Calculated properties

DFT (PBEsol) predicts that Ca2IrZn6 [P-3m1] has a volume of the unit cell of 156.2 Å³ and a number of formula units Z of 1. DFT (r2SCAN) predicts that La2AuGaAl6 [P4mm] has a volume of the unit cell (10 atoms) of 207.6 Å³. DFT (PBEsol) predicts that RhIrAl [Fmmm] has a volume of the unit cell (24 atoms) of 358.5 Å³. SG4 predicts that LiHg2TlTe4 [I-42m] has a volume of the unit cell (Z = 2) of 541.8 Å³. SevenNet-0 (machine-learned potential) gives WAl [P4/mmm] a volume of the unit cell of 30.98 Å³ and a number of formula units Z of 1. revTPSS predicts that pyrite-type RhSe2 has a volume of the unit cell of 217.3 Å³ and a number of atoms in the cell of 12. MACE-MPA-0+D3(BJ) (machine-learned potential) gives CuSiPS [R3m] a volume of the unit cell (hexagonal axes) of 207.4 Å³ and a number of atoms in the cell of 12. vdW-DF2 predicts that cubic BaSnO3 [Pm-3m] has a volume of the unit cell (5 atoms) of 79.34 Å³. HSE06+D3 gives BaTm2ZnO5 [Pnma] a volume of the unit cell (Z = 4) of 464.8 Å³. DFT (r2SCAN) predicts that ZrAuAl2 [P4/mmm] has a volume of the unit cell (4 atoms) of 69.51 Å³ and a volume per atom of 17.38 Å³. BLYP+U gives CaY2InS [P4/mmm] a volume of the unit cell (5 atoms) of 147.1 Å³. DFT (r2SCAN) gives Pd3SnO8 [Pm] a volume of the unit cell of 268.8 Å³ and a number of atoms in the cell of 24.